First-principles data

We ran PET-MAD-S 1.6 (machine-learned potential) on MoWB4 (Cm, no. 8) and found that its unit cell volume is 109.6 Å³ and its number of formula units Z is 2.

We ran DFT-PBEsol on magnesium germanium arsenide (MgGeAs2) (I-42d, no. 122) and found that its unit-cell volume (16 atoms) is 394.8 Å³.

We ran DFT (r2SCAN) on ordered MgBe2Se1.5Te1.5 (P3m1, no. 156) and found that its unit cell volume is 276.4 Å³ and its number of atoms in the cell is 12.

We ran r2SCAN+D3(BJ) on Zr2SnPtS8 (C2/m, no. 12) and found that its cell volume V (Z = 2) is 524.9 Å³.

When rutile SnO2 (P42/mnm) is calculated with DFT (r2SCAN), the conventional cell volume (Z = 2) is 72.52 Å³.

We ran DFT (r2SCAN) on V2CoIrGe2 (Pm, no. 6) and found that its conventional cell volume (24 atoms) is 359.3 Å³ and its volume per atom is 14.97 Å³.

When ScCu2TaO6 (R3, no. 146) is calculated with PET-OMat-S (machine-learned potential), the unit cell volume (hexagonal axes, Z = 3) is 337.6 Å³ and the volume per atom is 11.25 Å³.

We ran PBE+U on Li5Mn3Si2O10 (P1, no. 1) and found that its volume of the conventional unit cell is 181.6 Å³ and its number of atoms in the cell is 20.

We ran DFT (r2SCAN) on CaRhIr2Ga4 (R-3m, no. 166) and found that its volume of the unit cell (hexagonal axes) is 402.0 Å³ and its number of atoms in the cell is 24.

We ran DFT-PBE on ErPtBi (F-43m) and found that its cell volume is 311.5 Å³ and its number of atoms in the cell is 12.

When Ti2NiPd5 (Cmcm, no. 63) is calculated with DFT (r2SCAN), the unit cell volume (32 atoms) is 456.0 Å³.

When Al3InS2Se4 (P1, no. 1) is calculated with DFT-PBEsol, the volume of the conventional unit cell is 246.3 Å³, the number of formula units Z is 1 and the volume per atom is 24.63 Å³.

When PbGaCl3 (R3c, no. 161) is calculated with optB86b-vdW, the volume of the conventional unit cell (hexagonal axes) is 836.4 Å³ and the number of formula units Z is 6.

We ran DFT-PBEsol on Sc2BAlN4 (P4/mmm, no. 123) and found that its cell volume (8 atoms) is 76.44 Å³.

When HfTi2Al (Cmcm, no. 63) is calculated with DFT (r2SCAN), the conventional cell volume (16 atoms) is 286.2 Å³.

When CaCu5 (P6/mmm, no. 191) is calculated with PW91, the volume of the unit cell is 91.26 Å³, the number of atoms in the cell is 6 and the volume per atom is 15.21 Å³.